Calculated properties

Calculations on Cd₅GeBr₁₂ [#12] with r2SCAN+rVV10 yield a hole density of states mass of 5.7 m_e, an effective density of valence states at 300 K of 3.5e+20 per cm³ and a distance to the next valence band of 0.77 eV.

With r2SCAN+rVV10, we obtain for CuTeSeCl [#14] a hole density of states mass of 3.8 m_e, an effective density of valence states at 300 K of 1.9e+20 per cm³ and a distance to the next valence band of 0.00 eV.

With r2SCAN+rVV10, we obtain for GeAsP [#1] a hole density of states mass of 0.71 m_e, an effective density of valence states at 300 K of 1.5e+19 per cm³ and a distance to the next valence band of 1.05 eV.

Calculations on La₂I₅ [#11] with r2SCAN+rVV10 yield a hole density of states mass of 8.1 m_e, an effective density of valence states at 300 K of 5.8e+20 per cm³ and a distance to the next valence band of its spin of 0.00 eV.

Calculations on Mg₃In₂Cl₈ [#12] with r2SCAN+rVV10 yield a hole density of states mass of 2.4 m_e, an effective density of valence states at 300 K of 9.2e+19 per cm³ and a distance to the next valence band of 0.14 eV.

With r2SCAN+rVV10, we obtain for TaS3 [P21/m] a hole density of states mass of 2.6 m_e, an effective density of valence states at 300 K of 1e+20 per cm³ and a distance to the next valence band of 0.32 eV.

Calculations on MnCl₃ [#15] with r2SCAN+U+rVV10 yield a hole density of states mass of 21 m_e, an effective density of valence states at 300 K of 2.3e+21 per cm³ and a distance to the next valence band of its spin of 0.01 eV.

Calculations on C₂H₃CuN₄ [#14] with r2SCAN+rVV10 yield a hole density of states mass of 6.1 m_e, an effective density of valence states at 300 K of 3.8e+20 per cm³ and a distance to the next valence band of 0.01 eV.

Calculations on TbHoCl₆ [#5] with r2SCAN+rVV10 yield a hole density of states mass of 2.8 m_e, an effective density of valence states at 300 K of 1.2e+20 per cm³ and a distance to the next valence band of 0.20 eV.

Calculations on MgPtCl₆ [#12] with r2SCAN+rVV10 yield a hole density of states mass of 4.5 m_e, an effective density of valence states at 300 K of 2.4e+20 per cm³ and a distance to the next valence band of 0.52 eV.

Calculations on Bi₂OSe₂ [#72] with r2SCAN yield a hole density of states mass of 4.4 m_e, an effective density of valence states at 300 K of 2.3e+20 per cm³ and a distance to the next valence band of 0.12 eV.

With r2SCAN+rVV10, we obtain for SeOF [P1] a hole density of states mass of 3.3 m_e, an effective density of valence states at 300 K of 1.5e+20 per cm³ and a distance to the next valence band of 1.09 eV.

Calculations on MgNpBr₆ [#12] with r2SCAN+rVV10 yield a hole density of states mass of 8.4 m_e, an effective density of valence states at 300 K of 6.2e+20 per cm³ and a distance to the next valence band of its spin of 0.00 eV.

With r2SCAN+rVV10, we obtain for SrPb₅Br₁₂ [#12] a hole density of states mass of 3.0 m_e, an effective density of valence states at 300 K of 1.3e+20 per cm³ and a distance to the next valence band of 0.05 eV.

Calculations on CdTeBr₆ [#12] with r2SCAN+rVV10 yield a hole density of states mass of 2.8 m_e, an effective density of valence states at 300 K of 1.1e+20 per cm³ and a distance to the next valence band of 0.26 eV.

With r2SCAN+rVV10, we obtain for NdI2Br [C2/m] a hole density of states mass of 1.5 m_e, an effective density of valence states at 300 K of 4.5e+19 per cm³ and a distance to the next valence band of 0.27 eV.

Calculations on C₁₆H₃₆Ag₂N₈O₈ [#2] with r2SCAN+rVV10 yield a hole density of states mass of 11 m_e, an effective density of valence states at 300 K of 9.3e+20 per cm³ and a distance to the next valence band of 0.05 eV.

Calculations on SbAsTe₃ [#62] with r2SCAN+rVV10 yield a hole density of states mass of 0.35 m_e, an effective density of valence states at 300 K of 5.3e+18 per cm³ and a distance to the next valence band of 0.29 eV.

With r2SCAN+U+rVV10, we obtain for ordered Zr₀.₅Ti₀.₅Br₂ [#8] a hole density of states mass of 4.5 m_e, an effective density of valence states at 300 K of 2.4e+20 per cm³ and a distance to the next valence band of its spin of 0.53 eV.